Simulation summary

r2SCAN+rVV10 predicts that Ba3Sr2CaTe6 (No. 12) (for T = 300 K) has a lattice component of thermal conductivity (κl) of 4.7 W/mK, a lattice thermal conductivity without isotope scattering of 4.8 W/mK, a lattice thermal conductivity at a grain size of 100 nm of 3.2 W/mK, a lattice component of thermal diffusivity of 4.5 mm²/s, a CV of 1.04 MJ/(m³ K) and an anharmonic linewidth/frequency (heat-capacity-weighted, %) of 1.1.
r2SCAN+rVV10 gives Ba2BeP2 (No. 72) (for T = 300 K) a lattice contribution to the thermal conductivity parallel to a of 2.9 W/mK, a κph ∥ b of 2.3 W/mK and a c-axis phonon thermal conductivity kph of 4.3 W/mK.
r2SCAN+U predicts that UB4O8 (C2/c) (at 600 K) has a lattice component of thermal conductivity (κl) of 6.4 W/mK, a lattice thermal conductivity without isotope scattering of 6.4 W/mK, a lattice thermal conductivity at a grain size of 100 nm of 5.0 W/mK, a lattice component of thermal diffusivity of 1.6 mm²/s, a CV of 3.91 MJ/(m³ K) and an anharmonic linewidth/frequency (heat-capacity-weighted, %) of 1.7.
r²SCAN predicts that double perovskite Ca2GaNbO6 (for T = 600 K) has a lattice contribution to the thermal conductivity parallel to a of 3.3 W/mK, a κph ∥ b of 3.0 W/mK and a c-axis phonon thermal conductivity kph of 3.3 W/mK.
r2SCAN+rVV10 predicts that Ba2Bi2O2Se3 (No. 12) (for T = 600 K) has a lattice component of thermal conductivity (κl) of 0.88 W/mK, a lattice thermal conductivity without isotope scattering of 0.88 W/mK, a lattice thermal conductivity at a grain size of 100 nm of 0.79 W/mK, a lattice component of thermal diffusivity of 0.57 mm²/s, a CV of 1.54 MJ/(m³ K) and an anharmonic linewidth/frequency (heat-capacity-weighted, %) of 6.7.
r²SCAN predicts that Hf3AlN (Cmcm) (at 600 K) (remark: metallic, and in good metals electrons carry most of the heat; by r2SCAN, their part is 24 W/(m K) at 300 K; the lattice part leaves out scattering by electrons, so may be too high) has a lattice component of thermal conductivity (κl) of 8.8 W/mK, a lattice thermal conductivity without isotope scattering of 9.0 W/mK, a lattice thermal conductivity at a grain size of 100 nm of 6.1 W/mK, a lattice component of thermal diffusivity of 3.7 mm²/s, a CV of 2.40 MJ/(m³ K) and an anharmonic linewidth/frequency (heat-capacity-weighted, %) of 0.78.
r2SCAN+rVV10 gives CaBi2Se4 (No. 166) (for T = 300 K) a lattice contribution to the thermal conductivity parallel to a of 3.1 W/mK, a κph ∥ b of 3.1 W/mK and a c-axis phonon thermal conductivity kph of 0.92 W/mK.
r²SCAN predicts that hexagonal Mn3Sn (P63/mmc) (at 300 K) (remark: metallic, and in good metals electrons carry most of the heat; the lattice part leaves out scattering by electrons, so may be too high) has a lattice component of thermal conductivity (κl) of 5.5 W/mK, a lattice thermal conductivity without isotope scattering of 5.5 W/mK, a lattice thermal conductivity at a grain size of 100 nm of 4.4 W/mK, a lattice component of thermal diffusivity of 2.3 mm²/s, a CV of 2.39 MJ/(m³ K) and an anharmonic linewidth/frequency (heat-capacity-weighted, %) of 1.0.